Calculated properties

r2SCAN meta-GGA run on Gd2Au2Sn [P4/mbm], 155Gd Mössbauer spectrum finished: isomer shift against a source in SmPd3 (Gd) = 0.37 mm/s, quadrupole coupling (Gd) = 4.28 mm/s, field gradient Vzz (Gd) = 9.73 ×10²¹ V/m², field gradient's asymmetry (Gd) = 0.99